tetragonal YRh2B2C in I4/mmm, Vac_Rh^0 defect, Rh-rich conditions by DFT (r2SCAN) -> unrelaxed formation energy E_f 2.28 eV, change in total magnetization 0.0 μB
monoclinic potassium silver lead fluoride K2Ag2PbF6 in C2/m by DFT (r2SCAN) -> Vzz(K) -0.88 ×10²¹ V/m², potassium electric field gradient (EFG) asymmetry parameter 0.40, absolute value of the nuclear quadrupole coupling constant of potassium 1.28 MHz, highest NQR transition frequency for K 0.656 MHz, Vzz(Ag) 13.1 ×10²¹ V/m², silver electric field gradient (EFG) asymmetry parameter 0.85
zinc-blende GaP in F-43m, S on P's site next to a vacancy of P by hybrid DFT (HSE06) (remark: S_P–v_P(-2) can rearrange into a lower defect; S_P–v_P can rearrange into a lower defect) -> total magnetic moment in charge state -2 0 μB
amorphous Si35Te65 by r²SCAN+rVV10 (remark: a learned potential made the glass; its conductivities tend to be high) -> Cahill-Watson-Pohl minimum thermal conductivity at T = 300 K 0.25 W/m-K, Cahill minimum lattice thermal conductivity κ_min at high temperature 0.25 W/m-K, longitudinal sound speed cL 2.31 km s⁻¹, transverse sound velocity 1.26 km s⁻¹
triclinic TlMoH2Cl8 in P-1 by hybrid DFT (HSE06) -> computed electronic band gap 1.22 eV
Sr(001) bonded to HfC(110) by r²SCAN+rVV10 -> interlayer distance at the interface 2.04 Å
rhombohedral CuGePS in R3m by DFT (r2SCAN) -> volume 18.7 Å3/atom
tetragonal tungsten oxide WO3 in P-421m by hybrid DFT (HSE06) (remark: doubtful: two programs disagree under PBEsol) -> computed electronic band gap 2.59 eV; vs lab value: WO3 (P21/c): band gap 2.7 eV (indirect)